First-principles data

Formula; Space group; System; Theory; Minimum site-exchange energy of two unlike atoms [eV]
TcAs; P213, no. 198; elements: metals; r2SCAN; 3.27